DFT results

We ran HSE on an interstitial C atom in melt-quenched amorphous AlN (avg. over sites) (remark: this method missed its lab check in oxides; a learned potential made the glass; often inside a band) and found that its vertical trap level above the valence band edge for q = -1 → -2 is 3.84 eV and its vertical defect level below E$_c$, charge state -1 to -2 is -0.33 eV.
When the LaPO$_4$–GaN interface is calculated with dielectric-dependent PBE0 (remark: a learned potential made the glass), the calculated insulator bandgap E$_g$ is 7.50 eV.
When MgAl$_2$Se$_4$ (I$\bar{4}$2m) is calculated with r²SCAN, the Kurtz–Perry effective second-harmonic generation coefficient d$_{KP}$ is 4.89 pm/V, the largest nonlinear optical coefficient d with fundamental and second harmonic polarised in the same direction is 6.68 pm/V and the Miller's ratio is 0.076 pm/V.
We ran r²SCAN on Nb$_2$V$_3$Mn (P6$_3$/mmc) and found that its average Bader volume of Nb is 16.6 Å3, its average Bader volume of V is 13.0 Å3 and its average Bader volume of Mn is 16.2 Å3.
We ran GGA-PBEsol on TiRu$_2$RhAl$_2$ (Cmmm) (uniaxial [010] strain of +2.4%, laterally clamped) (remark: without LO-TO splitting) and found that its highest optical phonon frequency at Γ is 330 cm^-1.
When electrons in PtP2O6 (Pmna) is calculated with r2SCAN+SOC, the thermopower S with 1e+18 carriers/cm³ at 600 K is -780 μV K⁻¹, the thermopower S with 1e+19 carriers/cm³ at 600 K is -582 μV K⁻¹, the thermopower S with 1e+20 carriers/cm³ at 600 K is -383 μV K⁻¹ and the thermopower S with 1e+21 carriers/cm³ at 600 K is -186 μV K⁻¹.
We ran r2SCAN+rVV10 on Ba$_4$Pt$_2$CuZn (P$\bar{6}$m2) and found that its Zn 3d PDOS per atom integrated over occupied states is 10 and its occupied Zn 3d band centre relative to E$_F$ is -7.42 eV.
We ran r²SCAN on CuIrF$_6$ (C2/c) and found that its Cu magnetic moment is 0.74 μB and its Ir magnetic moment is 0.54 μB.